Simulation summary

[r²SCAN] ordered HgS0.2Se0.2Te0.6 (#160), -2% uniaxial strain along [0001] (remark: without LO-TO splitting): highest zone-center phonon = 243 cm-1
[PBEsol] cubic antiperovskite Ba3SnO (remark: without LO-TO splitting): highest zone-center phonon = 165 cm-1
[r²SCAN] Cl2 Cu1 K1 (#166), +2% biaxial strain in the (0001) plane, other dimensions held (remark: without LO-TO splitting): highest zone-center phonon = 405 cm-1
[EAM (force field)] Fe1 Pt2 Ta1 (#139) (remark: without LO-TO splitting): highest zone-center phonon = 217 cm-1